Task: estimate the r²SCAN result for orthorhombic Nb11Co4Ir9 intermetallic (space group Cmmm).
Answer: theoretical electronic band gap Eg with SOC included 0.00 eV

Q: What does r²SCAN give for CrCm2N4 (space group Pnma)?
A: The theoretical electronic band gap Eg with SOC included is 1.15 eV.

Q: What does r²SCAN give for tetragonal Ni4PtZn5 intermetallic (space group P4/mmm)?
A: The theoretical electronic band gap Eg with SOC included is 0.00 eV.

Q: What does HSE give for a random substitutional alloy of Cu2CdSnTe3S (space group I-42m)?
A: The theoretical electronic band gap Eg with SOC included is 0.61 eV, the theoretical bandgap bowing coefficient b is 0.57 eV and the bowing parameter b (with SOC) is 0.20 eV.

Q: What does r²SCAN give for MgPt2Zn (space group I4/mmm)?
A: The theoretical electronic band gap Eg with SOC included is 0.00 eV.

Q: What does HSE give for tetragonal palladium lead silicide Pd5PbSi (space group P4/mmm)?
A: The theoretical electronic band gap Eg with SOC included is 0.00 eV.

Q: What does r2SCAN+rVV10 give for orthorhombic rhodium telluride RhTe5 (space group Cmmm)?
A: The theoretical electronic band gap Eg with SOC included is 0.00 eV.

Q: What does HSE give for hexagonal lutetium platinum arsenide LuPtAs (space group P6_3/mmc)?
A: The theoretical electronic band gap Eg with SOC included is 0.00 eV.

Q: What does r²SCAN give for tetragonal Ag12Au3Sn intermetallic (space group P4/mmm)?
A: The theoretical electronic band gap Eg with SOC included is 0.00 eV.

Task: estimate the r²SCAN result for tetragonal Sc2RhIr intermetallic (space group P4/mmm).
Answer: theoretical electronic band gap Eg with SOC included 0.00 eV

Task: estimate the HSE result for a random alloy of Cu0.375Ag0.625AlS2 (space group I-42d).
Answer: theoretical electronic band gap Eg with SOC included 2.97 eV and theoretical bandgap bowing coefficient b 0.79 eV

Task: estimate the r²SCAN result for hexagonal CeCuPb intermetallic (space group P6_3/mmc).
Answer: theoretical electronic band gap Eg with SOC included 0.00 eV

Task: estimate the r²SCAN result for orthorhombic LaPd2Au10 intermetallic (space group Fmmm).
Answer: theoretical electronic band gap Eg with SOC included 0.00 eV

Task: estimate the HSE result for cubic silver rhodium telluride AgRh2Te4 (space group Fd-3m).
Answer: theoretical electronic band gap Eg with SOC included 0.00 eV

Task: estimate the r²SCAN result for hexagonal YIr2Zn3 intermetallic (space group P6/mmm).
Answer: theoretical electronic band gap Eg with SOC included 0.00 eV

Q: What does HSE give for TlCuTe (space group P-6m2)?
A: The theoretical electronic band gap Eg with SOC included is 0.00 eV.